Compound; Space group; System; Method; Result
ScGaAlN3; Imm2, #44; at 5 GPa; GGA-PBEsol; "d_max from N to its first coordination shell 2.171 Å; volumetric strain -2.090 %"
YScAl2N4; C2/m; -1.2% biaxial strain in the (010) plane; r²SCAN; "d_max from N to its first coordination shell 2.341 Å; out-of-plane strain ε⊥ for the (010) orientation 0.656 %"